Calculated properties

Within r2SCAN meta-GGA, hexagonal HfZrCS in P-6m2, #187 is found to have a cell volume V (8 atoms) of 121.5 Å³ and a volume per atom of 15.18 Å³.

Within MACE-MPA-0+D3(BJ) (machine-learned potential), triclinic CsCN<sub>4</sub>O<sub>2</sub> in P-1, #2 is found to have a cell volume V of 251.9 Å³ and a number of atoms in the cell of 16.

Within PET-OMAD-S (machine-learned potential), Mg2V2O7 in C2/m is found to have a cell volume V of 264.6 Å³ and a number of atoms in the cell of 22.

monoclinic Hf<sub>3</sub>VO<sub>8</sub> in C2/m, #12 was studied in SevenNet-l3i5 (machine-learned potential), where its cell volume V equals 290.7 Å³ and its number of formula units Z equals 2.

Within r²SCAN+SOC, tetragonal TiTa<sub>2</sub>NbC<sub>4</sub> in P4mm, #99 is found to have a cell volume V (Z = 1) of 87.43 Å³.

tetragonal GeSnO<sub>2</sub> in P4mm, #99 was studied in rev-vdW-DF2, where its cell volume V (4 atoms) equals 64.05 Å³.

Within DFT (PBE), orthorhombic Ga<sub>3</sub>Al<sub>3</sub>P<sub>5</sub>As in Pmm2, #25 is found to have a cell volume V (12 atoms) of 255.6 Å³ and a volume per atom of 21.30 Å³.

Within HSE06+D3, antipolar orthorhombic hafnium oxide is found to have a cell volume V (Z = 8) of 260.4 Å³.

TiVPd8 in P4/m was studied in HSE06 hybrid DFT, where its cell volume V equals 149.0 Å³ and its number of formula units Z equals 1.

Within GAM, monoclinic Sr<sub>2</sub>Au<sub>2</sub>InGa<sub>5</sub> in C2, #5 is found to have a cell volume V of 472.9 Å³ and a number of formula units Z of 2.

trigonal Mo<sub>2</sub>SeS<sub>3</sub> in P3m1, #156 was studied in r²SCAN+rVV10, where its cell volume V equals 112.0 Å³ and its number of formula units Z equals 1.

Within r2SCAN meta-GGA, tetragonal Co<sub>4</sub>Ni<sub>6</sub>CuAg in I4/mmm, #139 is found to have a cell volume V of 268.7 Å³ and a number of atoms in the cell of 24.